Computed values

We ran DFT (r2SCAN) on Fe2BO6C (R32) and found that its density is 4.10 g/cm³, its energy above competing phases is 7 meV/atom and its cohesive energy is 5.80 eV/atom.
When Ni13Ta5Se2 (Immm) (non-spin-polarized) is calculated with r²SCAN+rVV10, the density is 11.09 g/cm³, the cohesive energy is 5.91 eV/atom and the states at Fermi level is 0.339 per eV per atom.
We ran r²SCAN+U on CrCsF3 (C2/c) and found that its density is 4.10 g/cm³ and its energy above competing phases is 92 meV/atom.
When Sn3Y4Si (Amm2) is calculated with DFT (r2SCAN), the density is 5.88 g/cm³ and the states at Fermi level is 0.52 per eV per atom.
We ran DFT (r2SCAN) on BePd2 (I4/mmm) and found that its density is 9.92 g/cm³, its cohesive energy is 4.50 eV/atom and its states at Fermi level is 0.30 per eV per atom.
When In4As3Sb (P3m1) is calculated with DFT (PBEsol), the density is 5.611 g/cm³, the mean distance to the nearest neighbour is 2.661 Å, the lattice constant a is 4.375 Å, the lattice constant c is 14.39 Å and the mean distance from the In site to its 4 nearest neighbours is 2.687 Å.
We ran r²SCAN+rVV10 on Rb2TcI6 (P21/c) and found that its density is 4.81 g/cm³, its energy above competing phases is -55 meV/atom and its cohesive energy is 2.83 eV/atom.
When SnI2 (Pnma) is calculated with r²SCAN+rVV10, the density is 4.97 g/cm³, the energy above competing phases is 18 meV/atom and the cohesive energy is 2.63 eV/atom. Measurements on SnI2 (C2/m) find a density of 5.3 g/cm³ and a cohesive energy of 2.27 eV per atom (heats of formation).
When CsTlTa2O6 (Imma) is calculated with DFT (r2SCAN), the density is 8.47 g/cm³ and the cohesive energy is 6.19 eV/atom.
We ran r²SCAN+rVV10 on SrCd2Sb2 (P-3m1) and found that its density is 6.11 g/cm³, its energy above competing phases is -60 meV/atom and its cohesive energy is 2.68 eV/atom.
We ran r²SCAN+U on CrRb3F6 (Fm-3m) and found that its density is 3.81 g/cm³.
We ran DFT (r2SCAN) on BiAgP2Se6 (R-3) and found that its density is 5.13 g/cm³, its energy above competing phases is -18 meV/atom and its cohesive energy is 2.95 eV/atom.